Calculated properties

WMoSSe3 (P3m1) | PBE+D3(BJ) | volume of the conventional unit cell 114.9 Å³ | number of atoms in the cell 6
Zn2GaPN4 (#82) | PBEsol | volume of the conventional unit cell 169.0 Å³ | number of atoms in the cell 16